DFT results

Q: What does r2SCAN meta-GGA give for Ce2Rh2Ga in C2/c, no. 15?
A: The unit cell volume is 417.8 Å³ and the number of atoms in the cell is 20.

Q: What does DFT-LDA give for CaAl2As2 in R-3m, no. 166?
A: The volume of the unit cell (hexagonal axes, 15 atoms) is 334.0 Å³.

Q: What does r2SCAN meta-GGA give for RbAuC2 in P4/mmm, no. 123?
A: The unit-cell volume (4 atoms) is 104.8 Å³.

Task: estimate the rev-vdW-DF2 result for W2Se3Te in P3m1.
Answer: unit cell volume 130.4 Å³ and number of atoms in the cell 6